Simulation summary

* Co1 Rb2 S2 (Ibam, No. 72): r²SCAN+rVV10 average volume of rubidium atoms by Bader partitioning 28.5 Å3, average volume of cobalt atoms by Bader partitioning 12.4 Å3, average volume of sulfur atoms by Bader partitioning 34.2 Å3
* Au6 Cu1 Ga1 (I4/mmm, No. 139): r2SCAN meta-GGA average volume of copper atoms by Bader partitioning 11.0 Å3, average volume of gold atoms by Bader partitioning 18.2 Å3, average volume of gallium atoms by Bader partitioning 11.6 Å3
* Mg1 Pt4 (I4/m, No. 87): r2SCAN meta-GGA average volume of magnesium atoms by Bader partitioning 5.0 Å3, average volume of platinum atoms by Bader partitioning 17.9 Å3
* Ga3 Rh2 Sc1 (Cmcm, No. 63): r2SCAN meta-GGA average volume of scandium atoms by Bader partitioning 12.1 Å3, average volume of rhodium atoms by Bader partitioning 19.6 Å3, average volume of gallium atoms by Bader partitioning 15.6 Å3
* Ni1 Pt1 Y2 (Pmn2$_{1}$, No. 31): r2SCAN meta-GGA average volume of yttrium atoms by Bader partitioning 16.1 Å3, average volume of nickel atoms by Bader partitioning 22.5 Å3, average volume of platinum atoms by Bader partitioning 30.1 Å3
* CeRu4B4 (I41/acd): r2SCAN meta-GGA average volume of cerium atoms by Bader partitioning 16.7 Å3, average volume of ruthenium atoms by Bader partitioning 14.3 Å3, average volume of boron atoms by Bader partitioning 7.8 Å3
* Ga3 Mg2 Zn2 (C2/m, No. 12): r2SCAN meta-GGA average volume of magnesium atoms by Bader partitioning 7.1 Å3, average volume of zinc atoms by Bader partitioning 23.3 Å3, average volume of gallium atoms by Bader partitioning 21.4 Å3
* Ir1 Mn1 Zn2 (Fm$\bar{3}$m, No. 225): r2SCAN meta-GGA average volume of manganese atoms by Bader partitioning 11.2 Å3, average volume of iridium atoms by Bader partitioning 20.7 Å3, average volume of zinc atoms by Bader partitioning 11.4 Å3
* Ca1 Cd2 P2 (P$\bar{3}$m1, No. 164): r2SCAN meta-GGA average volume of calcium atoms by Bader partitioning 14.0 Å3, average volume of cadmium atoms by Bader partitioning 20.2 Å3, average volume of phosphorus atoms by Bader partitioning 28.8 Å3
* K2SrThSe4 (P2/m): r²SCAN+rVV10 average volume of potassium atoms by Bader partitioning 21.9 Å3, average volume of strontium atoms by Bader partitioning 19.4 Å3, average volume of thorium atoms by Bader partitioning 22.5 Å3, average volume of selenium atoms by Bader partitioning 41.8 Å3
* Br5 Ga1 K2 Sr1 (Cmc2$_{1}$, No. 36): r²SCAN+rVV10 average volume of potassium atoms by Bader partitioning 22.8 Å3, average volume of strontium atoms by Bader partitioning 19.4 Å3, average volume of gallium atoms by Bader partitioning 26.6 Å3, average volume of bromine atoms by Bader partitioning 43.5 Å3
* Mn1 O6 Sr2 Ta1 (P2$_{1}$/c, No. 14): r²SCAN+U average volume of strontium atoms by Bader partitioning 15.8 Å3, average volume of manganese atoms by Bader partitioning 7.7 Å3, average volume of tantalum atoms by Bader partitioning 8.8 Å3, average volume of oxygen atoms by Bader partitioning 12.9 Å3
* Ca2 Ge1 I6 (P$\bar{3}$1m, No. 162): r²SCAN+rVV10 average volume of calcium atoms by Bader partitioning 14.4 Å3, average volume of germanium atoms by Bader partitioning 19.5 Å3, average volume of iodine atoms by Bader partitioning 49.7 Å3
* Sr3Zn4Ge4 (Immm): r2SCAN meta-GGA average volume of strontium atoms by Bader partitioning 19.5 Å3, average volume of zinc atoms by Bader partitioning 19.2 Å3, average volume of germanium atoms by Bader partitioning 27.6 Å3
* beryllium monoxide (I4/m, No. 87): r2SCAN meta-GGA average volume of beryllium atoms by Bader partitioning 1.4 Å3, average volume of oxygen atoms by Bader partitioning 14.5 Å3
* Fe3 Te2 (Ibam, No. 72): r²SCAN+rVV10 average volume of iron atoms by Bader partitioning 12.4 Å3, average volume of tellurium atoms by Bader partitioning 33.0 Å3